amorphous Si51Ti25La18Zr6 oxide
functional: r²SCAN+rVV10
remark: a learned potential made the glass
phonon entropy at 300 K: 2.04 k_B per atom
zero-point vibrational energy: 86.5 meV per atom

fcc Fe, uniaxial strain ε = -1.5% along [110]
functional: PBEsol+DMFT
electronic specific-heat coefficient γ: 23.41 mJ/(mol K²)
expt.: unstrained Fe (α, Im-3m): Sommerfeld coefficient = 4.98 mJ/(mol K²) (low-temperature specific heat)

Sr2AuN (R-3m)
functional: r2SCAN
isochoric molar heat capacity at 50 K: 42.0 J/(mol K)
isochoric molar heat capacity at 100 K: 68.0 J/(mol K)
isochoric molar heat capacity at 200 K: 87.6 J/(mol K)
isochoric molar heat capacity at 298 K: 93.6 J/(mol K)
isochoric molar heat capacity at 600 K: 98.0 J/(mol K)
isochoric molar heat capacity at 1000 K: 99.2 J/(mol K)

Pt5GaAl2 (Pbam, orthorhombic)
functional: r2SCAN
ΔE_hull: 21 meV per atom
cohesive energy: 5.64 eV/atom
total DOS at the Fermi energy: 0.32 per eV per atom
γ_band: 6.00 mJ/(mol K²)
ρ: 15.6 g/cm³
formation energy E_f calculated with spin–orbit coupling (SOC): -0.798 eV/atom

BaMn2CmO5 (P4/mmm, tetragonal)
functional: r²SCAN+U
ΔE_hull: 0.0 meV per atom
total DOS at the Fermi energy: 0.09 per eV per atom
γ_band: 0.24 ×10⁻⁴ k_B/K per atom
ρ: 7.86 g/cm³
M_tot: 6.96 μB per formula unit
formation energy E_f calculated with spin–orbit coupling (SOC): -2.741 eV/atom

non-crystalline Fe0.76Si0.13B0.09Zr0.02
functional: r2SCAN
remark: a learned potential made the glass
phonon entropy at 300 K: 3.20 k_B per atom
zero-point vibrational energy: 44.3 meV per atom

Mg6Ni16As7 (Fm-3m)
functional: r2SCAN
isochoric molar heat capacity at 50 K: 162 J/(mol K)
isochoric molar heat capacity at 100 K: 423 J/(mol K)
isochoric molar heat capacity at 200 K: 621 J/(mol K)
isochoric molar heat capacity at 298 K: 673 J/(mol K)
isochoric molar heat capacity at 600 K: 710 J/(mol K)
isochoric molar heat capacity at 1000 K: 719 J/(mol K)

ThCu2Sn2 (P4/nmm, tetragonal)
functional: r2SCAN
ΔE_hull: 12 meV per atom
cohesive energy: 4.42 eV/atom
total DOS at the Fermi energy: 0.22 per eV per atom
γ_band: 2.60 mJ/(mol K²)
ρ: 9.54 g/cm³
formation energy E_f calculated with spin–orbit coupling (SOC): -0.368 eV/atom

BaPbTiNbO6 (I4/mmm, tetragonal)
functional: PBEsol+DMFT
electronic specific-heat coefficient γ: 8.42 mJ/(mol K²)

La4Ni3Ga (Pmm2, orthorhombic)
functional: r2SCAN
ΔE_hull: 34 meV per atom
cohesive energy: 4.41 eV/atom
total DOS at the Fermi energy: 0.76 per eV per atom
γ_band: 14.40 mJ/(mol K²)
ρ: 6.87 g/cm³

TiCo2As2 (P-3m1, trigonal)
functional: PBEsol+DMFT
electronic specific-heat coefficient γ: 15.410 mJ/(mol K²)

Sc2VAlN (P4/mmm, tetragonal)
functional: PBEsol+DMFT
electronic specific-heat coefficient γ: 18.410 mJ/(mol K²)

Y3AsTe2 (C2/m, monoclinic)
functional: r²SCAN+rVV10
ΔE_hull: 12 meV per atom
cohesive energy: 5.22 eV/atom
total DOS at the Fermi energy: 0.40 per eV per atom
γ_band: 5.70 mJ/(mol K²)
ρ: 6.01 g/cm³
formation energy E_f calculated with spin–orbit coupling (SOC): -1.699 eV/atom

HfO2 (C2/m, monoclinic)
functional: r2SCAN
lowest ω_opt(Γ) (< 0 if imaginary): 79.00 cm-1
Grüneisen parameter at 300 K: 0.274
isobaric heat capacity at 300 K: 57.30 J/(mol K)
third-law entropy at 298.15 K: 61.65 J/(mol K)
expt.: HfO2 (phase not stated): heat capacity = 59.9 J/(mol K) (296.34 K), standard entropy = 59.3 J/(mol K) (298 K)

YScO2Se (P2_1/m, monoclinic)
functional: r2SCAN
isochoric molar heat capacity at 50 K: 20.5 J/(mol K)
isochoric molar heat capacity at 100 K: 50.5 J/(mol K)
isochoric molar heat capacity at 200 K: 86.5 J/(mol K)
isochoric molar heat capacity at 298 K: 103.0 J/(mol K)
isochoric molar heat capacity at 600 K: 118.5 J/(mol K)
isochoric molar heat capacity at 1000 K: 122.5 J/(mol K)

HfAl4C4 (P-3m1, trigonal)
functional: r2SCAN
entropy of lattice vibrations at 50 K: 4.5 J/(mol K)
entropy of lattice vibrations at 100 K: 23.4 J/(mol K)
entropy of lattice vibrations at 200 K: 76.5 J/(mol K)
entropy of lattice vibrations at 298 K: 128.7 J/(mol K)
entropy of lattice vibrations at 600 K: 254.7 J/(mol K)
entropy of lattice vibrations at 1000 K: 361.8 J/(mol K)